Computed values

Crystal & Space group & Method & Result \\
\hline
betaI-Li$_2$CoSiO$_4$ & - & r2SCAN+U & unit cell volume 328.3 Å³; number of formula units Z 4 \\
Ba$_3$Mg & Pm$\bar{3}$m & r²SCAN & volume of the unit cell (4 atoms) 204.2 Å³ \\
SrCdPF & P4/nmm & r²SCAN & unit-cell volume (8 atoms) 161.9 Å³; volume per atom 20.24 Å³ \\
BiSbSe$_3$ & R3m & PET-MAD-S 1.6+D3(BJ) (machine-learned potential) & unit cell volume (hexagonal axes, 15 atoms) 418.3 Å³ \\
Dy$_3$Cu$_7$Si$_4$ & C2/m & r²SCAN & volume of the conventional unit cell (Z = 2) 433.2 Å³ \\
AlNbCN & C2/m & MACE-MPA-0 (machine-learned potential) & volume of the unit cell 167.7 Å³; number of formula units Z 4 \\
Ti$_2$CO & R3m & GGA-PBEsol & cell volume (hexagonal axes, Z = 3) 118.0 Å³ \\
Sb3Ga2As5 & R3m & GGA-PBEsol & volume of the conventional unit cell (hexagonal axes) 857.6 Å³; number of formula units Z 3; volume per atom 28.59 Å³ \\
chalcopyrite ZnGeSb$_2$ & I$\bar{4}$2d & HISS & volume of the unit cell 449.5 Å³; number of atoms in the cell 16 \\
ScB$_7$N$_8$ & Amm2 & GFN1-xTB (tight binding) & conventional cell volume (Z = 2) 277.5 Å³ \\
MoNbN$_2$ & P$\bar{6}$m2 & GGA-PBEsol & unit cell volume 40.92 Å³; number of atoms in the cell 4; volume per atom 10.23 Å³ \\
RhCoNi$_2$Pt$_2$ & Cm & MACE-MPA-0 (machine-learned potential) & volume of the unit cell (12 atoms) 160.3 Å³ \\